InCo₆La₁₂ [Im3̄, No. 204] | r2SCAN | cell volume: 1061 Å³ | number of atoms in the cell: 38